{"compound": "K2BeO2", "space_group": "I4/mmm", "method": "DFT-r2SCAN", "electron effective mass m* [m0]": 0.51}